Computed values

We ran r2SCAN+rVV10 on C$_5$H$_{12}$CdCl$_3$N (space group Cc, #9) and found that its band gap pressure coefficient is 72.7 meV/GPa, its calculated dE_g/d ln V is -1.26 eV, its calculated volume deformation potential of the minimum direct band gap is -1.26 eV and its B is 17.3 GPa.

We ran DFT-r2SCAN on rubidium polyphosphate (space group Cmcm, #63) and found that its modulus of elasticity in shear is 11 GPa and its modulus of elasticity in tension is 28 GPa.

We ran revTPSS on LaPd$_4$Hg (space group F$\bar{4}$3m, #216) and found that its DOS near E$_F$ (about ±0.4 eV) is 0.407 states/eV per atom.

When Sr2Pt3LiAs4 (space group P-4m2) is calculated with vdW-DF-C09 (remark: doubtful: it includes the strain energy of another functional's geometry), the E$_{form}$ is -0.84 eV atom⁻¹.

We ran DFT-HSE06 on Zr on the Hf site (Zr$_\text{Hf}$) in glassy Hf$_{33.33}$O$_{66.67}$ (mean across sites) (remark: this method missed its lab check; a learned potential made the glass; only 1 of 6 sites gave a value) and found that its vertical CTL (+1 → 0) vs. VBM is 2.37 eV and its vertical (Franck–Condon) +1 → 0 transition level below the CBM is 3.06 eV.

We ran DFT-r2SCAN on Y$_3$Rh$_2$Pd (space group P4/mmm, #123) and found that its C$_{11}$ is 142 GPa, its C$_{12}$ is 101 GPa, its C$_{13}$ is 84.8 GPa, its C$_{33}$ is 159 GPa, its C$_{44}$ is 35.8 GPa and its C$_{66}$ is 32.6 GPa.

When Pb$_4$MgSe$_2$Te$_3$ (space group R3m, #160) is calculated with HISS, the calculated energy gap is 0.98 eV.

When TaBi$_2$ (space group Pnma, #62) is calculated with BEEF-vdW, the DOS near E$_F$ (about ±0.4 eV) is 0.736 states/eV per atom.

We ran DFT-r2SCAN on CaAuZnAl2 (space group I4mm) and found that its calculated energy gap is 0.00 eV.

We ran r2SCAN+U on CrV$_6$Sb$_3$O$_{24}$ (space group R3, #146) and found that its calculated energy gap is 2.27 eV.

When copper tungsten selenide (space group P$\bar{4}$2m, #111) is calculated with DFT-HSE06, the calculated energy gap is 1.65 eV.

When a (0001) slab of YbCuSi (space group P6$_3$/mmc, #194) (a half layer of Yb termination above CuSi) is calculated with DFT-r2SCAN, the shift of the outer Yb atoms toward the vacuum, relative to the slab midplane is -0.27 Å.

We ran r2SCAN+rVV10 on I-42d CuAlTe2(001) on P-4m2 AlInAs2(001) [zincblende (100)], fit 4 and found that its d$_{min}$ across the interface is 2.35 Å.

When Sr$_7$Pd$_5$ (space group C2/m, #12) is calculated with DFT-r2SCAN, the net magnetic moment μ is 0.00 μB per atom.

When LaCuZn$_2$Ga (space group Imm2, #44) is calculated with DFT-r2SCAN, the L* value is 80, the CIELAB red-green coordinate a* is 1, the CIELAB yellow-blue coordinate b* is 1 and the chroma C* is 2.

We ran r2SCAN+rVV10 on a (10$\bar{1}$1) slab of Sn$_4$As$_3$ (space group R$\bar{3}$m, #166) (Sn termination above As and Sn) and found that its E$_{vac}$ − E$_F$ is 4.31 eV.

When Y2TeS (space group R3m) is calculated with r2SCAN+rVV10, the ε′(633 nm) is -1.1 and the imaginary dielectric function ε$_2$(633 nm) is 14.

When tetragonal CuMnAs(100)/trigonal CaMg$_2$As$_2$(0001) is calculated with r2SCAN+rVV10 with HSE06 band edges (remark: this method failed a lab check: a barrier's change between two metals on one substrate), the n-type Schottky barrier height is 0.74 eV and the p-type Schottky barrier height is 1.10 eV.

We ran r2SCAN + spin-orbit coupling on electrons in Sc2GaF9 (space group P-3m1) (remark: The electrons are so heavy that they may hop rather than move in bands, which the calculation assumes) and found that its Seebeck coefficient S at T = 600 K and doping concentration 1e+18 cm⁻³ is -897 μV K⁻¹, its Seebeck coefficient S at T = 600 K and doping concentration 1e+19 cm⁻³ is -699 μV K⁻¹, its Seebeck coefficient S at T = 600 K and doping concentration 1e+20 cm⁻³ is -500 μV K⁻¹ and its Seebeck coefficient S at T = 600 K and doping concentration 1e+21 cm⁻³ is -301 μV K⁻¹.

We ran HSE06 + spin-orbit coupling on electron carriers in vacancy-ordered double perovskite dicesium tin hexaiodide and found that its Seebeck coefficient S at T = 600 K and doping concentration 1e+18 cm⁻³ is -415 μV K⁻¹, its Seebeck coefficient S at T = 600 K and doping concentration 1e+19 cm⁻³ is -227 μV K⁻¹ and its Seebeck coefficient S at T = 600 K and doping concentration 1e+20 cm⁻³ is -82 μV K⁻¹.

We ran r2SCAN+rVV10 on C$_8$H$_{24}$F$_6$N$_2$Tc (space group R$\bar{3}$, #148) and found that its band gap pressure coefficient is -17.4 meV/GPa, its calculated dE_g/d ln V is 0.31 eV, its calculated volume deformation potential of the minimum direct band gap is -0.79 eV, its fractional change in magnetic moment per fractional change in volume is 0.01 and its B is 17.6 GPa.

We ran r2SCAN+rVV10 on I41/a CaZnF4(101) on Pnma CuSbS2(001) and found that its interface separation energy is 0.69 J/m^2, its minimum atom–atom distance between film and substrate is 2.29 Å and its interface dipole (ID) is 0.58 eV.

We ran r2SCAN+rVV10 on KBaBi (space group P6$_3$/mmc, #194) and found that its energy above hull (E$_{hull}$) is 0.0 meV atom⁻¹, its atomisation energy per atom is 2.84 eV atom⁻¹, its ρ is 5.34 g/cm3 and its ΔE$_f$ with SOC is -0.927 eV atom⁻¹.

We ran r2SCAN+U on Ag$_3$CrBr$_2$F$_6$ (space group P$\bar{1}$, #2) and found that its silver 4d density of states at the Fermi energy per eV per silver atom is 0.44, its chromium 3d density of states at the Fermi energy per eV per chromium atom is 0.22, its bromine 4p density of states at the Fermi energy per eV per bromine atom is 0.65 and its fluorine 2p density of states at the Fermi energy per eV per fluorine atom is 0.059.